DFT results

With DFT-HSE06, we obtain for the O_F–V_Ca center in cubic calcium difluoride (remark: O_F–v_Ca can rearrange into a lower defect) a binding energy of the complex for (O_F-V_Ca)′′ from O_F× + V_Ca′′ (positive means attraction) of 0.25 eV. Calculations on the Al_Zr–C_O center in baddeleyite (zirconium(IV) oxide) with DFT-r2SCAN (remark: the host may rearrange around C_O(+4)) yield a binding energy of the complex for (Al_Zr-C_O)••• from Al_Zr′ + C_O•••• (positive means attraction) of 2.92 eV.